compound, symmetry, case, method, remark, result
m-HfO₂, -, S_O-Nᵢ, r²SCAN, S_O–N_i(+3) can rearrange into a lower defect; S_O–N_i can rearrange into a lower defect; a level of S_O–N_i may be missing, metastable (4+/3+) transition level above the valence band 0.37 eV; metastable (3+/2+) triple donor level above the valence band 1.18 eV
beta-Ga2O3, C2/m, C on O's site next to Fe on Ga's site, HSE, the host may rearrange around C_O–Fe_Ga(+5); C_O–Fe_Ga(+5) may not be converged, metastable (5+/4+) transition level above the valence band 2.66 eV; metastable (5+/4+) transition level below the conduction band 1.53 eV
cubic Y₂O₃, Ia3̄, Si_Y-Si_Y, r²SCAN, the host may rearrange around Si_Y–Si_Y(-2), metastable (−/2−) double acceptor level above the valence band 4.07 eV
HfZrO4, Pc, "Mg on Hf's site next to W on Hf's site, an ordered alloy", r²SCAN, -, metastable (3−/4−) transition level above the valence band 4.42 eV
A-type La₂O₃, -, Ge_La-Ge_La, HSE, -, metastable (2+/+) double donor level above the valence band 3.56 eV; metastable (2+/+) double donor level below the conduction band 1.75 eV; metastable (+/0) donor level above the valence band 2.40 eV; metastable (+/0) donor level below the conduction band 2.91 eV; metastable (0/−) acceptor level above the valence band 4.44 eV; metastable (0/−) acceptor level below the conduction band 0.87 eV
sinoite (Si₂N₂O), -, V_Si-Hᵢ, r²SCAN, the host may rearrange around v_Si–H_i(0); the host may rearrange around v_Si–H_i(-1); v_Si–H_i(0) may not be converged, metastable (0/−) acceptor level above the valence band 1.37 eV
m-ZrO₂, -, N_O-Hᵢ, HSE, -, metastable (4+/3+) transition level above the valence band 1.52 eV; metastable (4+/3+) transition level below the conduction band 3.69 eV; metastable (3+/2+) triple donor level above the valence band 0.74 eV; metastable (3+/2+) triple donor level below the conduction band 4.47 eV; metastable (2+/+) double donor level above the valence band 2.23 eV; metastable (2+/+) double donor level below the conduction band 2.98 eV
monoclinic ZnGaInO₄, P2/m, "Sn_Ga-V_Ga, chemically ordered alloy", HSE, -, metastable (0/−) acceptor level above the valence band 1.07 eV; metastable (0/−) acceptor level below the conduction band 1.91 eV; metastable (−/2−) double acceptor level above the valence band 1.28 eV; metastable (−/2−) double acceptor level below the conduction band 1.70 eV
tetragonal HfSiO₄, I4₁/amd, Al_Si-P_Si, HSE, Al_Si–P_Si(-2) has rearranged away from the named sites, metastable (−/2−) double acceptor level above the valence band 4.99 eV; metastable (−/2−) double acceptor level below the conduction band 2.25 eV
rutile SnO2, P42/mnm, F on O's site next to a vacancy of Sn, r²SCAN, F_O–v_Sn can rearrange into a lower defect, metastable (−/2−) double acceptor level above the valence band 0.93 eV
corundum (Al₂O₃), -, Ge_Al-Zn_Al, PBE0, -, metastable (2−/3−) triple acceptor level above the valence band 8.46 eV
AlN, -, B_Al-C_N, HSE, B_Al–C_N(+5) has rearranged away from the named sites; B_Al–C_N(+5) may not be converged, metastable (5+/4+) transition level above the valence band 0.62 eV; metastable (5+/4+) transition level below the conduction band 4.98 eV
GaN, -, Fᵢ-Fᵢ, r²SCAN, the host may rearrange around F_i–F_i(+1); the host may rearrange around F_i–F_i(0), metastable (+/0) donor level above the valence band 1.48 eV